{"formula": "P-4m2 AlInAs2(001) [zincblende (100)] on Im-3 IrP3(100)", "xc": "r2SCAN+rVV10", "interface separation energy [J/m²]": 1.10, "shortest film–substrate distance [Å]": 2.38, "interfacial dipole [eV]": -1.38}
{"formula": "film of Si(110) (Fd-3m) on BaSiN2(010) (Cmce)", "xc": "r2SCAN+rVV10", "interface separation energy [J/m²]": 0.523, "shortest film–substrate distance [Å]": 3.59, "interfacial dipole [eV]": 3.18}
{"formula": "film of Ir4Si5(001) (P21/m) on MgBr2(0001) (P-3m1)", "xc": "r2SCAN+rVV10", "remark": "this method failed a lab check: work of separation", "interface separation energy [J/m²]": 0.228}
{"formula": "film of Ni2Ge(001) (Pnma) on Cu2GeTe3(010) (Imm2), fit 2", "xc": "r2SCAN+rVV10", "interface separation energy [J/m²]": 1.76, "shortest film–substrate distance [Å]": 2.43, "work function difference (Ni2Ge minus Cu2GeTe3) [eV]": 0.0393}